Y3In3HfSe8 (space group R-3m) by r2SCAN and r2SCAN+rVV10 -> high-frequency dielectric constant ε$_∞$ 8.37, ionic permittivity 17.2, real part of the refractive index 2.89, n$_{max}$ − n$_{min}$ 0.255, normal-incidence reflectivity from ε$_∞$ 0.236, electronic polarizability α$_e$ 73.2 Å³ per formula unit
Sr2Cu2CoO2S2 (space group I4/mmm) by hybrid DFT (HSE06) -> high-frequency dielectric constant ε$_∞$ 5.53, real part of the refractive index 2.35, n$_{max}$ − n$_{min}$ 0.053, normal-incidence reflectivity from ε$_∞$ 0.162, electronic polarizability α$_e$ 20.3 Å³ per formula unit
Ag$_2$CdGeS$_4$ (space group I$\bar{4}$2m) by hybrid DFT (HSE06) -> high-frequency dielectric constant ε$_∞$ 5.87, real part of the refractive index 2.42, n$_{max}$ − n$_{min}$ 0.051, normal-incidence reflectivity from ε$_∞$ 0.173, electronic polarizability α$_e$ 27.2 Å³ per formula unit
parawollastonite (CaSiO3) (space group P21/c) by DFT (r2SCAN) -> high-frequency dielectric constant ε$_∞$ 2.71, ionic permittivity 4.30, real part of the refractive index 1.65, n$_{max}$ − n$_{min}$ 0.015, normal-incidence reflectivity from ε$_∞$ 0.060, electronic polarizability α$_e$ 5.73 Å³ per formula unit [observed: refractive index = 1.63 (wollastonite, monoclinic, at 589 nm, mean index, natural mineral), size of the birefringence = 0.015 (wollastonite, monoclinic, at 589 nm, mean value, natural mineral)]